Computed values

- F8Li2NbSr (I-4): DFT (r2SCAN) conventional cell volume (24 atoms) 287.5 Å³